Calculated properties

Q: What does r²SCAN+D3(BJ) give for C6H5N3OS [#4] (at a pressure of 6 GPa)?
A: The cell parameter a is 7.519 Å, the lattice parameter b is 3.301 Å, the unit-cell parameter c is 10.75 Å, the density is 2.091 g/cm³, the average nearest-neighbour interatomic distance is 1.215 Å and the min. S–1NN distance is 1.626 Å.

Q: What does r²SCAN give for AlB2-type YB2?
A: The cell parameter a is 3.300 Å, the unit-cell parameter c is 3.864 Å, the density is 5.037 g/cm³, the average nearest-neighbour interatomic distance is 2.175 Å and the Y–neighbour distance averaged over the 12 closest atoms is 2.713 Å.
Measurements on YB2 (P6/mmm) find a = 3.3 Å (AlB2 type) and a density of 5.07 g/cm³ (AlB2 type, X-ray density).